Formula  Symmetry  Case  Functional  Remark  Result
rhombohedral Sc8As4PS3  R-3m, No. 166  -  DFT-r2SCAN  -  R at λ = 450 nm 34 %; R at λ = 550 nm 33 %; R at λ = 633 nm 30 %; R at λ = 650 nm 30 %
MgMn3Te4  P-4m2  -  DFT-r2SCAN  -  antiferromagnetic ordering temperature 96 K; mean-field critical temperature 190 K; Curie-Weiss temperature θ_CW -418 K; spin-wave bandwidth 28 meV
In0.875Ga0.125As/In0.8125Al0.0625Ga0.125As on GaSb(001)  -  -  HSE06 + SOC  -  barrier height for electrons going from the first layer to the second layer 0.0815 eV; barrier height for holes going from the first layer to the second layer 0.0192 eV; calculated band gap E_g of the first layer 0.218 eV; calculated band gap E_g of the second layer 0.319 eV
trigonal GeSnS2Te2  P-3m1, No. 164  -  DFT (LDA)  doubtful  average DOS within approximately ±0.2 eV of the Fermi level 0.477 states/eV per atom
tetragonal Ti5VPt2  P-4m2, No. 115  -  DFT-r2SCAN  -  net magnetic moment μ 0.0 Bohr magnetons per atom
Sr2CdGe2OS6  P-421m  -  DFT-PBE  -  E_f -1.2 eV per atom
SrSnS2  Cm  -  DFT-PBEsol  -  E_f -1.3 eV per atom
α-rhombohedral elemental boron  -  -  DFT-r2SCAN  -  thermal pressure coefficient along the a axis at 300 K 2.2 MPa/K; compressive thermal stress along b per unit temperature rise in a fixed cell at 300 K 2.2 MPa/K; c-axis thermal pressure coefficient at 300 K 2.2 MPa/K
ScInSnF6  P3m1  -  r2SCAN+rVV10 and r2SCAN  -  frequency of the most intense IR-active phonon 456 cm^-1; intensity of the strongest infrared line 1362 km/mol; summed IR intensity ΣI_IR 3636 km/mol; highest polar longitudinal optical phonon frequency 568 cm^-1
triclinic KGaTe3  P1, No. 1  -  r2SCAN+rVV10  -  calculated minimum vertical band gap in the presence of SOC 1.54 eV
baddeleyite (zirconium(IV) oxide)  -  pair made of La replacing Zr and La replacing Zr  DFT-r2SCAN  the host may rearrange around La_Zr–La_Zr(+2); the host may rearrange around La_Zr–La_Zr(0)  (+2/0) thermodynamic transition level above the valence band edge -0.35 eV
triclinic Al17O21N3  P1, No. 1  native O interstitial  DFT-HSE06  -  (0/−2) thermodynamic transition level above the valence band edge 3.06 eV; (0/−2) thermodynamic transition level below the conduction band edge 2.81 eV
ZnV0.5Cr1.5O4  Fd-3m  random alloy  r2SCAN+U  -  E_f -2.3 eV per atom
rhombohedral BaCeO3  R-3c  holes  r2SCAN + SOC  -  Seebeck coefficient (1e+18 cm⁻³ doping, 900 K) 777 μV K⁻¹; Seebeck coefficient (1e+19 cm⁻³ doping, 900 K) 579 μV K⁻¹; Seebeck coefficient (1e+20 cm⁻³ doping, 900 K) 384 μV K⁻¹; Seebeck coefficient (1e+21 cm⁻³ doping, 900 K) 210 μV K⁻¹
tetragonal Ba2Mg4InSi3  P-4m2, No. 115  -  DFT-r2SCAN  -  DOS at the Fermi level 0.28 per eV per atom
tetragonal NiInTeO6  P4_2nm, No. 102  -  r2SCAN+U  -  hull distance 99 meV per atom; ρ 6.45 g/cc; formation enthalpy with spin-orbit coupling -1.286 eV per atom
cubic NbCoCuIn (110)  F-43m, No. 216  10.8-Å-thick slab  DFT-HSE06  -  calculated energy band gap 0.0 eV
tetragonal Ca2Y2O4IBr  P4mm, No. 99  -  BEEF-vdW  doubtful: it includes the strain energy of another functional's geometry  E_f -3.0 eV per atom
hexagonal TlAs4O6I  P6/mmm, No. 191  -  r2SCAN+rVV10 shifted to the HSE06 gap  -  long-wavelength refractive index 2.13; high-frequency dielectric constant ε_∞ 4.52; refractive index at 589 nm 2.20; optical anisotropy Δn in the long-wavelength limit 0.139; Δn(589 nm) 0.160; Abbe value 20
P21/c Ba2Bi2O5(011) on Fm-3m RbH(100)  -  -  r2SCAN+rVV10 with HSE06 band edges  -  barrier height for holes going from the film to the substrate -0.20 eV; barrier height for electrons going from the substrate to the film -1.37 eV
Ba8AuBi5  I-4  -  r2SCAN+rVV10  -  bulk modulus B_0 27 GPa
monoclinic BeGeAsP  Cc, No. 9  -  DFT-r2SCAN  -  density of states effective mass for electrons 0.58 m₀; conduction-band effective DOS at 300 K 1.1e+19 cm^-3; energy difference between the first and second conduction bands 0.00 eV; hole effective mass m_p* 0.32 m₀; density-of-states mass m_d* for holes 0.58 m₀; N_v at 300 K 1.1e+19 cm^-3
cubic TiMnCoSi  F-43m, No. 216  -  DFT-r2SCAN  -  density of states effective mass for electrons 4.9 m₀; conduction-band effective DOS at 300 K 2.8e+20 cm^-3; energy difference between the first and second conduction bands 0.00 eV; hole effective mass m_p* 0.73 m₀; density-of-states mass m_d* for holes 1.4 m₀; N_v at 300 K 4.1e+19 cm^-3
SrMg4ZnIn2  R-3m  -  DFT-r2SCAN  -  principal EFG component V_zz at the Sr site -1.22 ×10²¹ V/m²; quadrupole asymmetry parameter for strontium 0.00; magnitude of C_Q(Sr) 9.02 MHz; highest Sr NQR frequency 1.50 MHz; principal EFG component V_zz at the Zn site 1.78 ×10²¹ V/m²; quadrupole asymmetry parameter for zinc 0.00
tetragonal Co5Ni3  I-4m2, No. 119  -  DFT-r2SCAN  -  R at λ = 450 nm 63 %; R at λ = 550 nm 61 %; R at λ = 633 nm 64 %; R at λ = 650 nm 65 %
tetragonal Pd5AuP  P4/mmm, No. 123  -  DFT-r2SCAN  -  first-neighbor distance r(Pd–P) 2.40 angstrom; first-neighbor distance r(Pd–Au) 2.78 angstrom
monoclinic BaMn(PO4)F2  P2_1/c, No. 14  -  r2SCAN+U  -  ΔE to next VB (same spin) 0.00 eV
monoclinic ZnFeO(PO4)  Cc, No. 9  -  r2SCAN+U and HSE06  -  highest polar longitudinal optical phonon frequency 1144 cm^-1
orthorhombic RbNa(NH2)2  Pnma, No. 62  -  r2SCAN+rVV10  -  ω_max 3413 cm^-1; average phonon frequency ⟨ω⟩ 904 cm^-1; Debye temperature from the mean phonon frequency 1734 K; largest gap in the phonon spectrum 1715 cm^-1; ZPVE 168.1 meV per atom; specific heat capacity at constant volume c_V (T = 298 K) 0.886 J g⁻¹ K⁻¹
LaScSe2  R3m  -  DFT-r2SCAN  -  unscreened plasma frequency 2.13 eV; Fermi velocity v_F (rms) 3.59 ×10⁵ m/s; λ × ρ_0 41.0 ×10⁻¹⁶ Ω m²; ħω_p,min 1.69 eV; plasma frequency along the direction where it is highest 2.31 eV; electrical resistivity times electron mean free path (ρ·λ) for transport along the best axis 36.0 ×10⁻¹⁶ Ω m²
hexagonal CaSiTeO6  P6_322, No. 182  -  DFT-HSE06  -  calculated smallest direct band-gap energy E_g,dir 5.72 eV
orthorhombic Ba3Ga3Ge2  Cmcm, No. 63  -  DFT-r2SCAN  -  product of resistivity and electron mean free path along the least favourable axis 193 ×10⁻¹⁶ Ω m²